Simulation summary

When Ta2MoCoIr2Si3 in Amm2 is calculated with MACE-MPA-0 (machine-learned potential), the volume of the conventional unit cell (18 atoms) is 252.5 Å³. When Ti5NbCN5 in P3m1 is calculated with DFT (r2SCAN), the unit-cell volume (12 atoms) is 117.6 Å³. We ran DFT (PBEsol) on Sc3HfPd4 in R-3m and found that its cell volume (hexagonal axes) is 422.0 Å³ and its number of formula units Z is 3. We ran DFT (r2SCAN) on Pt8Zn2Ge in C2/m and found that its volume of the conventional unit cell (22 atoms) is 330.9 Å³. When YRhGe2 in Cmcm is calculated with DFT (r2SCAN), the cell volume V (16 atoms) is 306.1 Å³ and the volume per atom is 19.13 Å³. We ran r²SCAN+D4 on GaB2F7 in P1 and found that its cell volume is 135.3 Å³ and its number of atoms in the cell is 10. We ran DFT (PBEsol) on Sc2InGa2N5 in Imm2 and found that its volume of the unit cell (20 atoms) is 215.9 Å³. We ran PET-OMAD-S (machine-learned potential) on CuSbSn in F-43m and found that its unit-cell volume is 270.0 Å³ and its number of formula units Z is 4. When PbMg2I6 in P-3m1 is calculated with r²SCAN+rVV10, the cell volume V is 373.1 Å³ and the number of atoms in the cell is 9. We ran r²SCAN+D3(BJ) on HfZrSe3Te in P3m1 and found that its volume of the conventional unit cell is 159.8 Å³ and its number of atoms in the cell is 6. We ran GFN1-xTB (tight binding) on Ge3C in C2/m and found that its volume of the unit cell (16 atoms) is 289.9 Å³. When LaV3SiBi in Amm2 is calculated with DFT (r2SCAN), the cell volume V (Z = 6) is 739.4 Å³.